GGA-PBEsol run on Ca2CdO3 (Immm) finished: atomic volume = 14.1 Å³/atom
GGA-PBEsol run on Al6PAs5 (C2), (100) surface, 6.0 Å film finished: surface electron affinity χ = 5.16 eV
r²SCAN+rVV10 shifted to the HSE06 gap run on monoclinic ULiRb2S4 (P2/m) finished: refractive index n (λ → ∞) = 2.18, electronic part of the relative permittivity (εel) = 4.73, refractive index at a wavelength of 589 nm = 2.30, long-wavelength birefringence = 0.241, birefringence (λ = 589 nm) = 0.311, direct-transition absorption onset at α = 1 × 10⁴ cm⁻¹ = 2.70 eV
r²SCAN+U run on La4Co3RuO12 (P-1) finished: average La Bader charge = 2.16 e, average Co Bader charge = 1.45 e, average Ru Bader charge = 2.06 e, average O Bader charge = -1.25 e